DFT results

Task: estimate the r2SCAN+rVV10 result for C6H4Cl2MnN2 [P21/c, #14].
Answer: electron density of states mass 2.8 m_e, effective density of conduction states at 300 K 1.2e+20 per cm³, distance to the next conduction band of its spin 0.00 eV, hole mass 15 m_e, hole density of states mass 12 m_e and effective density of valence states at 300 K 1e+21 per cm³

Q: What does r²SCAN give for Zn2GaV3O11 [P-1, #2]?
A: The electron density of states mass is 7.9 m_e, the effective density of conduction states at 300 K is 5.5e+20 per cm³, the distance to the next conduction band is 0.00 eV, the hole mass is 10 m_e, the hole density of states mass is 12 m_e and the effective density of valence states at 300 K is 1.1e+21 per cm³.

Task: estimate the r²SCAN result for Tl2Cd2UO6 [C2/m, #12].
Answer: electron density of states mass 33 m_e, effective density of conduction states at 300 K 4.8e+21 per cm³, distance to the next conduction band 0.55 eV, hole mass 0.76 m_e, hole density of states mass 0.79 m_e and effective density of valence states at 300 K 1.8e+19 per cm³

Task: estimate the r²SCAN result for Ca2Cu(PO4)2 [P-1, #2].
Answer: electron density of states mass 11 m_e, effective density of conduction states at 300 K 9.3e+20 per cm³, distance to the next conduction band of its spin 3.61 eV, distance to the conduction bottom of the other spin 2.95 eV, hole mass 11 m_e and hole density of states mass 8.2 m_e

Q: What does r²SCAN give for CsNaSiF6 [P312, #149]?
A: The electron density of states mass is 0.62 m_e, the effective density of conduction states at 300 K is 1.2e+19 per cm³, the distance to the next conduction band is 2.32 eV, the hole mass is 47 m_e, the hole density of states mass is 31 m_e and the effective density of valence states at 300 K is 4.4e+21 per cm³.

Q: What does r2SCAN+rVV10 give for SrErInBr6 [P-31c, #163]?
A: The electron density of states mass is 2.5 m_e, the effective density of conduction states at 300 K is 9.9e+19 per cm³, the distance to the next conduction band is 0.07 eV, the hole mass is 0.76 m_e, the hole density of states mass is 0.72 m_e and the effective density of valence states at 300 K is 1.5e+19 per cm³.

Q: What does r²SCAN give for KBaPdF6 [Cm, #8]?
A: The electron density of states mass is 9.1 m_e, the effective density of conduction states at 300 K is 6.9e+20 per cm³, the distance to the next conduction band of its spin is 0.45 eV, the hole mass is 32 m_e, the hole density of states mass is 21 m_e and the effective density of valence states at 300 K is 2.4e+21 per cm³.

Task: estimate the r²SCAN result for BaCu2Se2 [Fddd].
Answer: electron density of states mass 0.19 m_e, effective density of conduction states at 300 K 2.1e+18 per cm³, distance to the next conduction band 0.26 eV, hole mass 0.77 m_e, hole density of states mass 1.5 m_e and effective density of valence states at 300 K 4.8e+19 per cm³

Q: What does r2SCAN+rVV10 give for Rb2GeS3 [C2/m, #12]?
A: The electron density of states mass is 1.3 m_e, the effective density of conduction states at 300 K is 3.5e+19 per cm³, the distance to the next conduction band is 0.68 eV, the hole mass is 3.1 m_e, the hole density of states mass is 3.0 m_e and the effective density of valence states at 300 K is 1.3e+20 per cm³.

Q: What does r²SCAN give for KAg2PS4 [I-42m, #121]?
A: The electron density of states mass is 0.27 m_e, the effective density of conduction states at 300 K is 3.4e+18 per cm³, the distance to the next conduction band is 1.75 eV, the hole mass is 0.61 m_e, the hole density of states mass is 0.59 m_e and the effective density of valence states at 300 K is 1.1e+19 per cm³.

Q: What does r2SCAN+rVV10 give for CeSe4Cl6 [P-1]?
A: The electron density of states mass is 24 m_e, the effective density of conduction states at 300 K is 2.9e+21 per cm³, the distance to the next conduction band is 0.03 eV, the hole mass is 3.3 m_e, the hole density of states mass is 4.4 m_e and the effective density of valence states at 300 K is 2.3e+20 per cm³.

Task: estimate the r2SCAN+rVV10 result for ordered Cs0.75Rb0.25O2 [I-42m, #121].
Answer: electron density of states mass 15 m_e, effective density of conduction states at 300 K 1.4e+21 per cm³, distance to the next conduction band of its spin 0.00 eV, hole mass 14 m_e, hole density of states mass 9.2 m_e and effective density of valence states at 300 K 7e+20 per cm³

Task: estimate the r²SCAN result for RbB3H8 [Cmcm, #63].
Answer: electron density of states mass 1.8 m_e, effective density of conduction states at 300 K 5.9e+19 per cm³, distance to the next conduction band 0.00 eV, hole mass 2.5 m_e, hole density of states mass 3.2 m_e and effective density of valence states at 300 K 1.5e+20 per cm³

Task: estimate the r²SCAN result for SrIr4Ga2Ge4 [I-42m, #121].
Answer: electron density of states mass 2.2 m_e, effective density of conduction states at 300 K 8.3e+19 per cm³, distance to the next conduction band 0.00 eV, hole mass 0.35 m_e, hole density of states mass 0.56 m_e and effective density of valence states at 300 K 1e+19 per cm³

Q: What does r2SCAN+U give for Rb3MoF6 [P21/c]?
A: The electron density of states mass is 0.33 m_e, the effective density of conduction states at 300 K is 4.7e+18 per cm³, the distance to the next conduction band of its spin is 1.14 eV, the distance to the conduction bottom of the other spin is 0.17 eV, the hole density of states mass is 29 m_e and the effective density of valence states at 300 K is 4e+21 per cm³.

Task: estimate the r²SCAN result for KZnScF6 [Imma, #74].
Answer: electron density of states mass 0.62 m_e, effective density of conduction states at 300 K 1.2e+19 per cm³, distance to the next conduction band 0.38 eV, hole mass 3.7 m_e, hole density of states mass 8.2 m_e and effective density of valence states at 300 K 5.9e+20 per cm³

Task: estimate the r2SCAN+rVV10 result for B3N3H6Cl6 [Pnma, #62].
Answer: electron density of states mass 0.89 m_e, effective density of conduction states at 300 K 2.1e+19 per cm³, distance to the next conduction band 0.00 eV, hole mass 7.5 m_e, hole density of states mass 7.3 m_e and effective density of valence states at 300 K 5e+20 per cm³

Q: What does r²SCAN give for SrGeN2 [P21/c, #14]?
A: The electron density of states mass is 0.32 m_e, the effective density of conduction states at 300 K is 4.6e+18 per cm³, the distance to the next conduction band is 1.15 eV, the hole mass is 2.7 m_e, the hole density of states mass is 8.3 m_e and the effective density of valence states at 300 K is 6e+20 per cm³.

Q: What does r2SCAN+rVV10 give for KNa2AgBr4 [Cmcm, #63]?
A: The electron density of states mass is 0.38 m_e, the effective density of conduction states at 300 K is 5.9e+18 per cm³, the distance to the next conduction band is 0.60 eV, the hole mass is 2.5 m_e, the hole density of states mass is 4.2 m_e and the effective density of valence states at 300 K is 2.2e+20 per cm³.

Q: What does r²SCAN give for BaPd(IO3)4 [P1]?
A: The electron density of states mass is 8.4 m_e, the effective density of conduction states at 300 K is 6.1e+20 per cm³, the distance to the next conduction band is 0.71 eV, the hole mass is 14 m_e, the hole density of states mass is 11 m_e and the effective density of valence states at 300 K is 9.3e+20 per cm³.

Task: estimate the r2SCAN+rVV10 result for Hg3Ta2(SO4)F10 [Fdd2].
Answer: electron density of states mass 4.4 m_e, effective density of conduction states at 300 K 2.3e+20 per cm³, distance to the next conduction band 0.00 eV, hole mass 2.4 m_e, hole density of states mass 4.4 m_e and effective density of valence states at 300 K 2.3e+20 per cm³

Q: What does r2SCAN+rVV10 give for C15H17NO3 [P21, #4]?
A: The electron density of states mass is 3.2 m_e, the effective density of conduction states at 300 K is 1.5e+20 per cm³, the distance to the next conduction band is 0.07 eV, the hole mass is 36 m_e, the hole density of states mass is 17 m_e and the effective density of valence states at 300 K is 1.7e+21 per cm³.

Task: estimate the r2SCAN+rVV10 result for Cs2PtI4Br2 [I4/mmm, #139].
Answer: electron density of states mass 0.72 m_e, effective density of conduction states at 300 K 1.5e+19 per cm³, distance to the next conduction band 1.01 eV, hole mass 0.81 m_e, hole density of states mass 1.7 m_e and effective density of valence states at 300 K 5.7e+19 per cm³

Q: What does r2SCAN+rVV10 give for Na4PmTm3Te8 [R-3m]?
A: The electron density of states mass is 1.1 m_e, the effective density of conduction states at 300 K is 2.9e+19 per cm³, the distance to the next conduction band is 0.00 eV, the hole mass is 0.51 m_e, the hole density of states mass is 1.1 m_e and the effective density of valence states at 300 K is 2.7e+19 per cm³.